Simulation summary

compound; space group; system; functional; remark; result
hexagonal C₂Hf₄PS; P6̄m2; -; DFT-r2SCAN; -; "5d orbital population per Hf atom (occupied states) 2.9; hafnium 5d band centre (filled states only, Fermi level at zero) -3.76 eV; 2p orbital population per C atom (occupied states) 3.4; carbon 2p band centre (filled states only, Fermi level at zero) -3.54 eV; 3p orbital population per P atom (occupied states) 3.8; phosphorus 3p band centre (filled states only, Fermi level at zero) -3.13 eV"
InAl3Sb4; P-43m; at 600 K; r2SCAN+rVV10; -; "median phonon mean free path for heat conduction 120 nm; median group velocity vg of the heat carriers 2.2 km/s; thermal-conductivity-weighted median phonon lifetime 53 ps"
BaZn2Bi2; Pnma; -; r2SCAN+rVV10; -; "nearest-neighbour Zn–Bi distance 2.73 angstrom; nearest-neighbour Ba–Bi distance 3.56 angstrom"
monoclinic BNa₃O₇SiV; P2₁/m; -; r2SCAN+U; -; electron effective mass along b 4.2 m0
CsICl4; C2/c; -; r2SCAN+rVV10; -; "electron effective mass along a 1.4 m0; electron effective mass along b 4.2 m0; conduction-band effective mass normal to the (001) plane 12 m0"
tetragonal Cu₂O₂Sr; I4₁/amd; under uniaxial strain of +1.6% in the [110] direction, other dimensions fixed; r2SCAN+D4; without LO-TO splitting; maximum zone-center phonon frequency (no LO-TO splitting) 606 cm⁻¹
orthorhombic C₃H₁₀Cd₂N₂Se₂; Cmc2₁; -; r2SCAN+rVV10; -; "electron density-of-states effective mass 0.79 m0; conduction band effective density of states Nc at 300 K 1.7e+19 cm^-3; CB1–CB2 separation 1.43 eV; hole mass 2.7 m0; valence-band density-of-states effective mass 3.9 m0; hole effective density of states (Nv) at 300 K 1.9e+20 cm^-3"
IrAsTe; Pmn21; -2% biaxial strain in the (100) plane; DFT (LDA); -; "E_strained − E_unstrained 14.77 meV atom⁻¹; avg. in-plane stress (+ = tension) -6.086 GPa"
monoclinic BaHI₃O₉; P2₁/c; hydrogen self-interstitial (Hᵢ), μi fixed by the host's decomposition phases; r2SCAN with HSE06 band edges; -; "defect formation energy ΔHD,q (q = +1, EF = EV) -1.35 eV; defect formation energy ΔHD,q (q = 0, EF = EV) 2.29 eV; defect formation energy ΔHD,q (q = -1, EF = EV) 4.49 eV"
Zr3N4; Pnma; -; derived from AMSET without the carriers' screening of phonons (r2SCAN's bands fitted to HSE06's, with spin-orbit coupling), and from the phonons' Boltzmann equation (r2SCAN); -; peak p-type ZT at 600 K with the lattice thermal conductivity scaled from 300 K 0.073
cubic GaOSr₃; Pm3̄m; -; r2SCAN+rVV10; -; density of electronic states at εF 0.43 per eV per atom
hexagonal MoS₃TeV; P6̄m2; -; DFT-r2SCAN; -; "density of states N(E) averaged over approximately EF ± 0.4 eV 0.328 states/eV per atom; spin polarization around the Fermi energy -24.86 %; max. atomic spin moment ms 0.977 Bohr magnetons"
monoclinic F₈La₂Sn; C2/m; -; DFT-r2SCAN; -; energy spacing of the two uppermost valence bands 2.32 eV
monoclinic Al₆AuPd₅; P2/m; neutral vacant palladium site (Va(Pd)) (site 2 of 3), supercell size: 24 atoms; DFT-PBEsol; -; density of states N(E) averaged over approximately EF ± 0.4 eV 0.286 states/eV per atom
trigonal AgAsO₆Te; P3̄1c; -; r2SCAN+SOC; The undoped crystal's own electrons and holes change the coefficient by 10 μV/K or more up to 10¹⁸ per cm³ at 600 K and up to 10¹⁹ at 900 K, and the second set's often at heavier doping and lower temperature too. Those values, of which some even have their sign reversed, hang on the gap, and on giving electrons and holes the same relaxation time. r2SCAN usually makes a gap too narrow. HSE06 gives these bands a gap of 2.06 eV; "σ/τ at zero doping and T = 600 K 0.0053 ×10¹⁸ per Ω m s; σ/τ at zero doping and T = 900 K 0.13 ×10¹⁸ per Ω m s"
Ti6InGa; Pm-3; -; DFT-r2SCAN; -; relative change in magnetic moment per unit volumetric strain, (dM/M)/(dV/V) 3.54
hexagonal B₂Co₁₃La₃; P6/mmm; -; DFT-r2SCAN; -; "ρλ along the worst axis 19.0 ×10⁻¹⁶ Ω m²; spin polarization of the current 50 %"
tetragonal AgSn; I4₁/amd; -; r2SCAN-L; -; volume 22.2 Å3/atom
CGe2Si2; R3m; -; GFN1-xTB (tight binding); -; volume 18.2 Å3/atom
cubic Pd₆SnY₁₂; Im3̄; -; DFT-r2SCAN; -; bulk modulus B 64 GPa
trigonal FeGdO₆Po; P3̄1c; -; DFT-r2SCAN; -; "average spin moment per Gd atom including induced moments 6.99 Bohr magnetons; average spin moment per Fe atom including induced moments 1.01 Bohr magnetons"
a-Si₀.₇Sr₀.₃O₁.₇/GaN gate stack; -; -; dielectric-dependent PBE0; a learned potential made the glass; calculated energy gap of the insulator 7.923 eV
monoclinic Ce₂K₃PuTe₆; C2/m; -; r2SCAN+rVV10; -; "magnitude of ms(Ce) with SOC 1.04 Bohr magnetons; magnitude of ms(Pu) with SOC 4.79 Bohr magnetons; spin contribution to the total magnetic moment with SOC 6.85 μB per formula unit"
tetragonal Hg₂P₄SiSn; I4̄; -; DFT-PBEsol; -; bulk modulus B 74 GPa